DFT results

Within N12, rhombohedral NaGeAs (R3m, #160) is found to have a cell volume V (hexagonal axes, 9 atoms) of 209.0 Å³ and a volume per atom of 23.22 Å³.

Within DFT-PBEsol, tetragonal PbSn4Te5 (I4/mmm, #139) is found to have a volume of the unit cell of 632.2 Å³ and a number of atoms in the cell of 20.

monoclinic InAl3O6 (Cm, #8) was studied in SevenNet-l3i5 (machine-learned potential), where its unit-cell volume equals 215.4 Å³ and its number of formula units Z equals 2.

tetragonal LiAsO2 (P4/nmm, #129) was studied in mBEEF, where its unit cell volume equals 91.30 Å³ and its number of formula units Z equals 2.

cubic LiScAuTl (F-43m, #216) was studied in AM05, where its cell volume V equals 290.7 Å³ and its number of atoms in the cell equals 16.

orthorhombic NdLaAl2Si2 (Imm2, #44) was studied in PET-OMat-S (machine-learned potential), where its unit cell volume equals 268.2 Å³ and its number of formula units Z equals 2.

Within DFT-r2SCAN, orthorhombic HfB2O5 (Pbcn, #60) is found to have a conventional cell volume (32 atoms) of 368.3 Å³ and a volume per atom of 11.51 Å³.

Within DFT-r2SCAN, rhombohedral SbAgSe2 (R-3m, #166) is found to have a cell volume (hexagonal axes) of 286.2 Å³ and a number of atoms in the cell of 12.